First-principles data

Compound & Symmetry & Functional & Result \\
\hline
hexagonal Cr3N & P6_322, #182 & HSE12s & DOS within ~0.2 eV of EF 0.668 states/eV per atom \\
orthorhombic ZrCo2Sn2 & Pmmn, #59 & DFT (r2SCAN) & Zr 4d partial density of states at the Fermi level per eV per Zr atom 0.34; Co 3d partial density of states at the Fermi level per eV per Co atom 0.38; Sn 5s partial density of states at the Fermi level per eV per Sn atom 0.025; Sn 5p partial density of states at the Fermi level per eV per Sn atom 0.18 \\